Simulation summary

InGa₂P₃ (P3m1, #156) was studied in PET-MAD-S 1.6+D3(BJ) (machine-learned potential), where its cell volume equals 260.7 Å³, its number of formula units Z equals 2 and its volume per atom equals 21.72 Å³.
Within HSE06, Ba₂ThTiO₆ (Fm3̄m, #225) is found to have a volume of the unit cell (40 atoms) of 614.8 Å³.
CdSiAs2 (R3m) was studied in PBEsol, where its volume of the conventional unit cell (hexagonal axes, Z = 3) equals 293.7 Å³.
Zr2CN (I41/amd) was studied in PET-OMat-S (machine-learned potential), where its conventional cell volume (Z = 4) equals 201.6 Å³ and its volume per atom equals 12.60 Å³.
ZrRh₂Cu (P4/mmm, #123) was studied in r²SCAN, where its unit-cell volume equals 59.02 Å³, its number of atoms in the cell equals 4 and its volume per atom equals 14.76 Å³.
BaRh2Sn (R-3m) was studied in PET-OMAD-S (machine-learned potential), where its unit cell volume (hexagonal axes, 12 atoms) equals 288.9 Å³.
AlB₂ (aluminum diboride) (P6/mmm, #191) was studied in r²SCAN, where its unit cell volume (3 atoms) equals 25.47 Å³.
Ba₂CuO₂F₂ (I4/mmm, #139) was studied in PBEsol, where its volume of the unit cell (14 atoms) equals 218.4 Å³.
Within PBEsol, NaTmS₂ (R3̄m, #166) is found to have a unit cell volume (hexagonal axes, Z = 3) of 259.3 Å³.
C₁₆H₁₈Cu₄I₄N₆ (P1̄, #2) was studied in r2SCAN+rVV10, where its volume of the unit cell (48 atoms) equals 589.9 Å³.
rock salt yttrium monoselenide (Fm3̄m, #225) was studied in PBE, where its cell volume V equals 192.2 Å³ and its number of atoms in the cell equals 8.
Ba2SrMgTa2O9 (P3m1) was studied in r²SCAN, where its conventional cell volume equals 201.3 Å³ and its number of atoms in the cell equals 15.
Within PBE, As (Pm-3m) is found to have a volume of the unit cell (1 atom) of 20.54 Å³.
In2PAs (P-4m2) was studied in revTPSS, where its unit-cell volume equals 109.1 Å³, its number of formula units Z equals 1 and its volume per atom equals 27.28 Å³.
Ag₂₄PdS₇Br₈ (P1̄, #2) was studied in r2SCANh, where its cell volume V (Z = 1) equals 906.4 Å³ and its volume per atom equals 22.66 Å³.
Within r²SCAN, GaCoF₆ (R3̄, #148) is found to have a unit cell volume (hexagonal axes, Z = 3) of 279.6 Å³.
Within r²SCAN, BAl₃N₂P₂ (P3m1, #156) is found to have a unit-cell volume (Z = 1) of 114.0 Å³.
Within r²SCAN, Laves phase CsBi2 (Fd-3m) is found to have a unit cell volume of 937.0 Å³ and a number of formula units Z of 8.
Cu₂Mg₃O₅ (C2/m, #12) was studied in r2SCAN+U, where its conventional cell volume equals 203.0 Å³ and its number of formula units Z equals 2.
Within r²SCAN, Sr2TbRuO6 (P21/c) is found to have a unit-cell volume (Z = 2) of 275.8 Å³.
NiCoF₂Cl₂ (Cmmm, #65) was studied in MACE-MPA-0 (machine-learned potential), where its unit cell volume equals 195.1 Å³ and its number of formula units Z equals 2.
Within PET-OMat-S (machine-learned potential), K₄AuCuAsP (Cm, #8) is found to have a conventional cell volume of 457.3 Å³, a number of formula units Z of 2 and a volume per atom of 28.58 Å³.
Within r2SCAN+rVV10, C₅H₈S₂ (P2₁/c, #14) is found to have a cell volume V of 579.0 Å³ and a number of formula units Z of 4.
Na₂Li₄Mg₁₀O₁₃ (R3̄m, #166) was studied in r2SCAN+rVV10, where its cell volume (hexagonal axes) equals 860.4 Å³ and its number of formula units Z equals 3.